DFT results

We ran r²SCAN on Li₇Ge₂(010) surface in Cmmm (top layer Ge, then Li) and found that its outer atoms move out from slab middle (Ge) is -0.10 Å.
We ran r²SCAN on CrSnO₄(010) surface in Cmmm (top layer O, then CrSnO₂) and found that its outer atoms move out from slab middle (O) is 0.01 Å.